{"formula": "InCo6Sc12", "sg": "Im-3", "xc": "DFT (r2SCAN)", "formation energy from the elements [eV atom⁻¹]": -0.22}